First-principles data

We ran GGA-PBEsol on β-Sn (space group I41/amd) (-0.8% biaxial strain in the (001) plane) and found that its (001) out-of-plane strain is 0.498 %.
We ran GGA-PBEsol on Cu2ZnSnSe4 (space group I-42m) (-1.6% biaxial strain in the (001) plane) and found that its (001) out-of-plane strain is 2.038 %.